Calculated properties

Cs2BeS2 (Ibam) by HSEsol -> energy of formation -1.25 eV per atom
Nb5Si3C Nowotny phase by PBE -> energy of formation -0.68 eV per atom
BaCuO2 (barium cuprate) (#139) by r²SCAN -> energy of formation -1.79 eV per atom
AuCu3-type UIr3 by r²SCAN -> energy of formation -0.67 eV per atom